Mg-Zn compound Mg2Zn7 in R-3m, No. 166 by r2SCAN meta-GGA -> volume of the conventional unit cell (hexagonal axes, Z = 6) 859.7 Å³
lithium hexachlorohafnate in R-3, No. 148 by r²SCAN+D4 -> volume of the conventional unit cell (hexagonal axes, 27 atoms) 613.7 Å³
Si2SbAs3O14 in P3, No. 143 by r2SCAN meta-GGA -> volume of the conventional unit cell 266.6 Å³, number of formula units Z 1
In3Al2P5 (indium aluminum phosphide) in P4/mmm, No. 123 by r2SCAN meta-GGA -> volume of the conventional unit cell 205.3 Å³, number of formula units Z 1
ZrNbO4 (zirconium niobium oxide) in P-4m2, No. 115 by SevenNet-0 (machine-learned potential) -> volume of the conventional unit cell (6 atoms) 68.44 Å³
LiIrS2 (lithium iridium sulfide) in R-3m, No. 166 by PET-MAD-S 1.6 (machine-learned potential) -> volume of the conventional unit cell (hexagonal axes) 191.2 Å³, number of atoms in the cell 12, volume per atom 15.94 Å³
Li4SrP2 in R-3m by r2SCAN meta-GGA -> volume of the conventional unit cell (hexagonal axes) 374.2 Å³, number of formula units Z 3, volume per atom 17.82 Å³
CaSiS3 in Pm-3m, No. 221 by r2SCAN meta-GGA -> volume of the conventional unit cell (5 atoms) 97.00 Å³
Sm2Bi4O9 in P2/m by r2SCAN meta-GGA -> volume of the conventional unit cell 262.5 Å³, number of formula units Z 1
TaCrC (tantalum chromium carbide) in P3m1, No. 156 by r2SCAN meta-GGA (remark: doubtful: the cells may be in different spin or electronic states, so their differences needn't come from the stated change) -> volume of the conventional unit cell 35.35 Å³, number of atoms in the cell 3
InGa2 in C2/m by DFT (PBEsol) -> volume of the conventional unit cell (6 atoms) 122.2 Å³, volume per atom 20.37 Å³
Cu-Pd-Au compound CuPdAu7 in P312, No. 149 by DFT (PBEsol) -> volume of the conventional unit cell 147.9 Å³, number of formula units Z 1
Mg(HSO4)2·2H2O in P-1, No. 2 by r²SCAN+D3 -> volume of the conventional unit cell 185.1 Å³, number of formula units Z 1
Fe-Co-Ni compound Fe2CoNi in F222, No. 22 by DFT (PBEsol) -> volume of the conventional unit cell (16 atoms) 173.3 Å³
ZrC in P63/mmc by DFT (PBEsol) -> volume of the conventional unit cell (Z = 2) 50.88 Å³, volume per atom 12.72 Å³
In in I4/mmm by r2SCAN meta-GGA -> volume of the conventional unit cell (2 atoms) 52.56 Å³
Ni-Cu-Zn-Ga compound Ni2Cu4Zn5Ga2 in R-3m, No. 166 by r2SCAN meta-GGA -> volume of the conventional unit cell (hexagonal axes, 39 atoms) 500.4 Å³
sulvanite-type copper tantalum telluride by r2SCAN meta-GGA -> volume of the conventional unit cell (Z = 1) 211.8 Å³
Al3Zn2Pt3LiK in P4/nmm, No. 129 by r²SCAN+rVV10 -> volume of the conventional unit cell 357.2 Å³, number of formula units Z 2, volume per atom 17.86 Å³
Li-Nb-Rh-In compound LiNbRhIn in F-43m, No. 216 by r2SCAN meta-GGA -> volume of the conventional unit cell 251.4 Å³, number of atoms in the cell 16
α-potassium hydrogen fluoride by DFT (PBEsol) -> volume of the conventional unit cell (16 atoms) 213.1 Å³
hafnium dioxide in Pa-3, No. 205 by DFT (PBEsol) (remark: doubtful) -> volume of the conventional unit cell (Z = 4) 134.7 Å³
monoclinic molybdenum(IV) oxide in P21/c, No. 14 by HSE06+D3 -> volume of the conventional unit cell (12 atoms) 128.8 Å³
Hf-Zr-Ti-Al compound Hf2ZrTi3Al6 in C2/m, No. 12 by rMS-RPBEl -> volume of the conventional unit cell 424.2 Å³, number of formula units Z 2
Rb2Li2SnO4 (rubidium lithium tin oxide) in C2/m, No. 12 by DFT (PBEsol) -> volume of the conventional unit cell (18 atoms) 242.6 Å³, volume per atom 13.48 Å³
InLuSi2O7 in C2, No. 5 by DFT (PBEsol) -> volume of the conventional unit cell 269.7 Å³, number of formula units Z 2, volume per atom 12.26 Å³
Sc7Mg48BiLi8O64 in I4/mmm, No. 139 by r2SCAN meta-GGA -> volume of the conventional unit cell 2427 Å³, number of formula units Z 2, volume per atom 9.480 Å³
Ba2PtAuZn6 in Fm-3m by r2SCAN meta-GGA -> volume of the conventional unit cell 952.4 Å³, number of formula units Z 4
Ba-Pd-Sn compound BaPd2Sn in R-3m, No. 166 by SCAN+rVV10 -> volume of the conventional unit cell (hexagonal axes, Z = 3) 305.1 Å³, volume per atom 25.43 Å³
HgAg2SiSe4 in Pmn21, No. 31 by r²SCANh+SOC -> volume of the conventional unit cell (16 atoms) 409.8 Å³
La-Ir-Ag compound La3IrAg in Pnma, No. 62 by r2SCAN meta-GGA -> volume of the conventional unit cell 594.0 Å³, number of formula units Z 4
HgZnTe2 (mercury zinc telluride) in R3m, No. 160 by Stillinger-Weber (force field) -> volume of the conventional unit cell (hexagonal axes) 370.6 Å³, number of formula units Z 3, volume per atom 30.88 Å³